Calculated properties

Ag4In3 (I4/mmm, no. 139) was studied in r2SCAN, where its colour CIELAB (L*) equals 89, its colour CIELAB (a*) equals 2, its colour CIELAB (b*) equals -2 and its colour CIELAB (C*) equals 3. Within r2SCAN, KSCN (Pbcm) is found to have an energy above hull of 34 meV/atom, a cohesive energy of 4.58 eV/atom and a density of 1.92 g/cm³. When KSCN (Pbcm) is measured, the density is 1.89 g/cm³ (orthorhombic). Within vdW-DF3-opt1, a vanadium atom occupying a Ta lattice site in Ta2PdS6 (C2/m, no. 12) (25% V doping) is found to have a density of states within about 0.4 eV of the Fermi level of 0.181 states/eV per atom. Ac2O3 (Cmcm, no. 63) was studied in r2SCAN, where its energy of formation equals -3.60 eV per atom.